Simulation summary

When Zn2HfS4 in P-3m1 is calculated with r2SCAN+rVV10, the volume of the unit cell is 149.2 Å³, the number of formula units Z is 1 and the volume per atom is 21.31 Å³. When BaCuVO4 in P2_1 is calculated with r2SCAN+U, the volume of the unit cell (Z = 4) is 443.2 Å³. We ran r2SCAN+rVV10 on Ag2ZnSiO4 in Pc and found that its volume of the unit cell is 205.0 Å³ and its number of formula units Z is 2. We ran r²SCAN on YFe2OsB2 in R-3m and found that its volume of the unit cell (hexagonal axes) is 1320 Å³ and its number of atoms in the cell is 108. When NaCl-type CuO is calculated with CHGNet 0.3.0 (machine-learned potential), the volume of the unit cell (Z = 4) is 75.83 Å³. We ran rev-vdW-DF2 on WNbSeTe3 in P3m1 and found that its volume of the unit cell (12 atoms) is 299.0 Å³. We ran r²SCAN on PmAu5Zn in P4_2/mmc and found that its volume of the unit cell is 267.7 Å³ and its number of formula units Z is 2. We ran r2SCAN+rVV10 on Tl3Ce2BiSe6 in C2/m and found that its volume of the unit cell (24 atoms) is 732.2 Å³ and its volume per atom is 30.51 Å³. When TiAg in P4/mmm is calculated with LDA, the volume of the unit cell (2 atoms) is 31.64 Å³. We ran PET-OMat-S (machine-learned potential) on WAu3Ni in C2/c and found that its volume of the unit cell is 320.8 Å³, its number of atoms in the cell is 20 and its volume per atom is 16.04 Å³. When CaGa6 in P4/mmm is calculated with HSEsol, the volume of the unit cell (Z = 1) is 136.7 Å³ and the volume per atom is 19.52 Å³. We ran TM on RuPt3Cu2Al6 in I4mm and found that its volume of the unit cell is 324.6 Å³ and its number of formula units Z is 2.